DFT results

We ran MACE-MPA-0 (machine-learned potential) on intermetallic AuInSn (R-3m) and found that its unit-cell volume (hexagonal axes) is 460.1 Å³ and its number of atoms in the cell is 18.
We ran PBEsol on intermetallic FeAuBi4 (P2/m) and found that its unit-cell volume is 152.1 Å³ and its number of atoms in the cell is 6.
When intermetallic NbMnAl (Imma) is calculated with r2SCAN, the unit-cell volume is 183.6 Å³ and the number of formula units Z is 4.
When hcp Si (P63/mmc) is calculated with rev-vdW-DF2, the unit-cell volume is 29.30 Å³ and the number of atoms in the cell is 2.
When intermetallic CaYCu2Ga4 (Amm2) is calculated with r2SCAN, the unit-cell volume is 283.8 Å³, the number of atoms in the cell is 16 and the volume per atom is 17.74 Å³.
When LaScAs (P4/nmm) is calculated with LDA, the unit-cell volume (6 atoms) is 139.7 Å³.
We ran MACE-MPA-0 (machine-learned potential) on MgCdZn2O4 (magnesium cadmium zinc oxide) (Cm) and found that its unit-cell volume is 214.5 Å³ and its number of atoms in the cell is 16.
When BaFe2S4 (barium iron sulfide) (I4/m) is calculated with LDA, the unit-cell volume (14 atoms) is 262.0 Å³ and the volume per atom is 18.71 Å³.
We ran MACE-MPA-0 (machine-learned potential) on AgGaTe2 (silver gallium ditelluride) (I-42d) and found that its unit-cell volume is 508.4 Å³ and its number of atoms in the cell is 16.
We ran SevenNet-l3i5 (machine-learned potential) on intermetallic VFe4Pt5 (P4/mmm) and found that its unit-cell volume (10 atoms) is 140.3 Å³.
When CuZn2AlTe4 (I-42m) is calculated with r2SCAN, the unit-cell volume is 447.7 Å³ and the number of atoms in the cell is 16.
We ran PET-MAD-S 1.6 (machine-learned potential) on Nb4AuAlC2 (P-6m2) and found that its unit-cell volume is 117.5 Å³ and its number of formula units Z is 1.
When GeSi2O6 (C222) is calculated with optB88-vdW, the unit-cell volume (18 atoms) is 264.2 Å³.
We ran r2SCAN+rVV10 on SbTeI (C2/m) and found that its unit-cell volume is 428.3 Å³ and its number of formula units Z is 4.
We ran PET-MAD-S 1.6 (machine-learned potential) on zinc-blende GaN (F-43m) and found that its unit-cell volume (Z = 4) is 90.96 Å³.
When B20 osmium monosilicide is calculated with PET-MAD-S 1.6 (machine-learned potential), the unit-cell volume (Z = 4) is 107.5 Å³ and the volume per atom is 13.44 Å³.
We ran PBEsol on CdHgZn2S4 (Aem2) and found that its unit-cell volume is 702.7 Å³ and its number of formula units Z is 4.
When Pt4Te3Se5 (Pm) is calculated with PET-OMAD-S (machine-learned potential), the unit-cell volume is 259.4 Å³ and the number of formula units Z is 1.
When LaAl3(BO3)4 (R32) is calculated with HSE06, the unit-cell volume (hexagonal axes) is 558.0 Å³ and the number of atoms in the cell is 60.
When perovskite MgGeO3 (Pnma) is calculated with rigid-ion Morse (force field), the unit-cell volume (Z = 4) is 187.9 Å³ and the volume per atom is 9.394 Å³.
When BaSrCd2Cr4O16 (P-4m2) is calculated with HSE06, the unit-cell volume (24 atoms) is 357.6 Å³ and the volume per atom is 14.90 Å³.
When CsTaN2 (cesium tantalum nitride) (I-42d) is calculated with r2SCANh, the unit-cell volume (Z = 4) is 338.7 Å³.
When intermetallic CoPd4Zn (P4/mmm) is calculated with PET-OMat-S (machine-learned potential), the unit-cell volume is 86.19 Å³ and the number of atoms in the cell is 6.
We ran MACE-MPA-0 (machine-learned potential) on Na5NiSO2 (P4/mmm) and found that its unit-cell volume (9 atoms) is 178.0 Å³.
We ran PBE on Y2GeTe (I41/amd) and found that its unit-cell volume is 442.6 Å³ and its number of atoms in the cell is 16.
When YAl4BN6 (P3m1) is calculated with PET-MAD-S 1.6 (machine-learned potential), the unit-cell volume is 130.0 Å³ and the number of formula units Z is 1.
We ran r2SCAN+rVV10 on W3MoS8 (tungsten molybdenum sulfide) (P-6m2) and found that its unit-cell volume is 217.3 Å³ and its number of formula units Z is 1.
We ran r2SCAN on intermetallic Lu2ZnNi2 (Immm) and found that its unit-cell volume is 171.2 Å³ and its number of atoms in the cell is 10.
When Ba2SnGe (barium tin germanide) (Amm2) is calculated with optB88-vdW, the unit-cell volume is 302.6 Å³, the number of atoms in the cell is 8 and the volume per atom is 37.82 Å³.
When U3Si (triuranium silicide) (I4/mcm) is calculated with PBEsol, the unit-cell volume (Z = 4) is 294.1 Å³ and the volume per atom is 18.38 Å³.
We ran r2SCAN on Ni21Ge2B6 (Fm-3m) and found that its unit-cell volume is 1116 Å³, its number of atoms in the cell is 116 and its volume per atom is 9.620 Å³.
We ran HSE06 on CdHgMn2Te4 (P3m1) (remark: not the ground state) and found that its unit-cell volume (8 atoms) is 273.1 Å³.